1. cubic calcium fluoride, Na–La complex (Na(Ca)–La(Ca)): PBE0 charge-state transition level (+1/0) referenced to the VBM 1.21 eV, charge-state transition level (0/-1) referenced to the VBM 9.50 eV
2. PbGe14Si (space group P3m1), P = 1 GPa: r2SCAN volume 23.3 Å³/atom
3. KTl2AuO2 (potassium thallium gold oxide) (space group Pnnm): r2SCAN+rVV10 shifted to the HSE06 gap calculated optical absorption onset relative to E_g 0.39 eV, photon energy hν at the 10 per micron onset of direct absorption 2.75 eV, direct contribution to the absorption coefficient at 589 nm 2.6 per μm, η_max of an ideal 0.5 μm thick solar cell (direct transitions only) 18.7 %
4. La2CoF8 (lanthanum cobalt fluoride) (space group C2/m): r2SCAN+U F 2p electron count per atom (filled states) 5.5, DOS-weighted average of E − E_VBM over occupied F 2p states -3.87 eV
5. Ag5Bi (space group Cmmm): r2SCAN reflectance at a wavelength of 450 nm 62 %, reflectance at a wavelength of 550 nm 67 %, reflectance at a wavelength of 633 nm 71 %, reflectance at a wavelength of 650 nm 71 %
6. ordered GaAs0.75P0.25 (space group P-43m): PET-OMAD-S (machine-learned potential) orientation-averaged phonon thermal conductivity at 300 K 27.20 W m-1 K-1, isotropic average of the lattice thermal conductivity tensor at 300 K in the absence of isotopic disorder 27.61 W m-1 K-1
7. Sr2HgSbAs (space group Cmc2_1): r2SCAN+rVV10 E_f -1.02 eV atom⁻¹
8. intermetallic TaNi3Zn2 (space group P4/mmm): r2SCAN reflectance at a wavelength of 450 nm 49 %, reflectance at a wavelength of 550 nm 55 %, reflectance at a wavelength of 633 nm 63 %, reflectance at a wavelength of 650 nm 63 %
9. Cu3HgZn (space group C2/c): PET-OMat-S (machine-learned potential) Hill-averaged shear modulus G_H 16.78 GPa, Hill-averaged Young's modulus 47.84 GPa, ν_H 0.426, polycrystalline longitudinal sound velocity 3.499 km/s, speed of sound (shear waves, polycrystal) 1.259 km/s, Θ_D (elastic) 175.3 K
10. ErSeF (space group Pnma): HSE06 (remark: 4f levels left out) calculated band-gap energy 2.90 eV
11. SRO (space group C2/m), at a temperature of 600 K: r2SCAN lattice thermal conductivity κ_L of an individual 100 nm crystallite along the a axis 2.2 W m-1 K-1, b-axis lattice thermal conductivity of a single 100 nm grain 7.1 W m-1 K-1, c-axis κ_ph within one 100 nm crystallite 2.7 W m-1 K-1
12. Mg2ScHf3N6 (space group C2/m): r2SCAN L* (CIELAB colour) 43, a* -4, color parameter b* -17, metric chroma C*_ab 17
13. PtSnSe4 (platinum tin selenide) (space group P2/m), at a temperature of 300 K: r2SCAN+rVV10 κ_lat 13 W m-1 K-1, phonon thermal conductivity of the isotopically pure crystal 14 W m-1 K-1, lattice thermal conductivity at a crystallite size of 100 nm 7.6 W m-1 K-1, phonon thermal diffusivity D_ph 8.1 mm²/s, volumetric heat capacity at constant volume 1.66 MJ/(m³ K), heat-capacity-weighted anharmonic linewidth-to-frequency ratio in percent 0.72
14. Pd on a ZnTe(001) substrate: r2SCAN interfacial energy -0.09 J/m²
15. Lu4SiGe3O14 (space group R-3m): r2SCAN (remark: without LO-TO splitting) highest phonon wavenumber at q = 0 (without LO–TO splitting) 803 cm^-1
16. cubic gallium phosphide, vacancy–N complex (V(P)–N(P)): HSE06 (remark: N_P–v_P(-3) can rearrange into a lower defect; N_P–v_P can rearrange into a lower defect; v_P(-3) can rearrange into a lower defect; v_P can rearrange into a lower defect; a lower state of v_P(-3) may be missing) complex binding energy for E_F at the CBM (energy released on pairing) 0.39 eV
17. Hf4Ti2Al3C3 (space group C2/c): r2SCAN E_f -0.77 eV atom⁻¹
18. Sc6GeAs5 (space group C2/m): r2SCAN normalized first moment of the occupied As 4s projected density of states about E_F -10.37 eV, As 4p electron count per atom (filled states) 4.0, normalized first moment of the occupied As 4p projected density of states about E_F -2.28 eV
19. silver phosphate (space group P-43n), (001) plane strained biaxially by +2.25%: revTPSS (remark: doubtful: the gap is so narrow that the bands may be crossed or inverted) calculated band-gap energy 0.10 eV
20. Sc2Rh5AuB2 (scandium rhodium gold boride) (space group P4/mbm): r2SCAN ρλ along the worst axis 41.3 ×10⁻¹⁶ Ω m²
21. alpha-alumina (space group R-3c), Y–Hf complex (Y(Al)–Hf(Al)): HSE06 (remark: some electrons of Hf_Al–Y_Al(-2) may be the host's own) total magnetization for charge state q = -2 1 μ_B
22. amorphous Ge25Se70S5: r2SCAN+rVV10 (remark: a learned potential made the glass) density ρ 3.96 g/cm3
23. lisiguangite (BiCuPtS3), hole carriers: r2SCAN+SOC (remark: The undoped crystal's own electrons and holes change the coefficient by 10 μV/K or more up to 10¹⁹ per cm³ at 600 K and up to 10²⁰ at 900 K, and the second set's often at heavier doping and lower temperature too. Those values, of which some even have their sign reversed, hang on the gap, and on giving electrons and holes the same relaxation time. r2SCAN usually makes a gap too narrow) thermopower at 900 K for a doping level of 1e+18 cm⁻³ -47 μV/K, thermopower at 900 K for a doping level of 1e+19 cm⁻³ 36 μV/K, thermopower at 900 K for a doping level of 1e+20 cm⁻³ 304 μV/K, thermopower at 900 K for a doping level of 1e+21 cm⁻³ 164 μV/K
24. Sr3Ni6Si2P4 (space group Immm): r2SCAN real part of the dielectric constant at a wavelength of 633 nm -4.1, imaginary permittivity ε″ at 633 nm 9.5